Simulation summary

We ran DFT-LDA on hexagonal close-packed Y (remark: without LO-TO splitting) and found that its ω_max(Γ) is 151 cm^-1.